First-principles data

With DFT (r2SCAN), we obtain for La₂PdAg [P2₁/m] an energy above the convex hull of 7 meV per atom, an E_coh of 4.26 eV/atom, a density of states at the Fermi level of 0.90 per eV per atom, a bare electronic specific heat coefficient γ of 8.48 mJ/(mol K²) and a ρ_calc of 7.48 g/cm^3.